Calculated properties

Task: estimate the r²SCAN + spin-orbit coupling result for electrons in the conduction band of BaNb$_2$O$_3$(PO$_4$)$_2$ in R$\bar{3}$m.
Answer: maximum PF/τ at 300 K 32 ×10¹⁰ W/(m K² s), maximum PF/τ at 600 K 63 ×10¹⁰ W/(m K² s) and maximum PF/τ at 900 K 83 ×10¹⁰ W/(m K² s)

Q: What does r²SCAN give for Mg$_2$ZrZn in Pmma?
A: The heat of formation is -0.09 eV/atom.

Q: What does r²SCAN give for YScRuRh in F$\bar{4}$3m?
A: The avg. Bader vol. (Y) is 13.6 Å^3, the avg. Bader vol. (Sc) is 10.6 Å^3, the avg. Bader vol. (Ru) is 24.0 Å^3 and the avg. Bader vol. (Rh) is 23.7 Å^3.

Q: What does r²SCAN give for AgCuIn$_2$S$_4$ in I$\bar{4}$?
A: The Fröhlich α (electrons) is 0.204, the electron polaron binding energy is 7.2 meV, the polaron mass for electrons is 0.10 mₑ, the hole Fröhlich parameter α$_h$ is 0.561, the E$_b$ (hole polaron) is 20 meV and the average energy of the polar longitudinal-optic modes is 35 meV.

Task: estimate the r²SCAN result for Y2Au3Ge in Pmm2.
Answer: elastic constant C$_{44}$ 43.9 GPa, elastic constant C$_{55}$ 26.3 GPa and elastic constant C$_{66}$ 39.6 GPa

Task: estimate the HSEsol result for InGaTe$_2$ in P3m1.
Answer: average electron effective mass 0.11 mₑ

Q: What does HSE give for RbLiBeH$_4$ in P2$_1$/m?
A: The calculated E$_g$ is 6.00 eV.

Q: What does B3LYP give for rock-salt CaSe in Fm-3m?
A: The heat of formation is -2.32 eV/atom.
Measurements on it find a formation enthalpy of -368.2 kJ/mol (single crystal, 298 K).

Task: estimate the r²SCAN+rVV10 result for Sr$_2$AlSbTe$_5$ in Cmc2$_1$.
Answer: specific heat capacity at constant volume c$_V$ (T = 298 K) 0.226 J/(g K)

Q: What does HSE give for O on C's site next to S on C's site in C in Fd-3m (remark: O_C–S_C(0) has rearranged away from the named sites; O_C–S_C(-1) has rearranged away from the named sites)?
A: The transition level ε(0/-1) measured from the VBM is 4.03 eV and the transition level ε(0/-1) measured down from the CBM is 1.28 eV.

Q: What does r²SCAN with HSE06 band edges give for a vacant O site in LiPrO$_2$ in P2$_1$/c (at (0.07, 0.63, 0.8) on a 4e lattice site) (remark: 4f levels left out)?
A: The transition level ε(+2/+1) measured from the VBM is 2.84 eV, the transition level ε(+2/+1) measured down from the CBM is 2.12 eV, the transition level ε(+1/0) measured from the VBM is 3.81 eV, the transition level ε(+1/0) measured down from the CBM is 1.15 eV, the transition level ε(0/-1) measured from the VBM is 4.61 eV and the transition level ε(0/-1) measured down from the CBM is 0.34 eV.

Q: What does r²SCAN give for interstitial F at the type-A NiSi$_2$(111)/Si(111) interface (areal density 0.49 × 10¹⁴ cm⁻²) (remark: another sort of site lies lower; a nearly equal site gives another shift; an idealized interface; this method failed its lab check)?
A: The interface segregation energy E$_{seg}$ with respect to bulk Si is -0.20 eV, the E(solute at interface) − E(solute in bulk NiSi$_2$) is -1.50 eV and the Schottky barrier height change for electrons relative to the clean interface is 0.00 eV.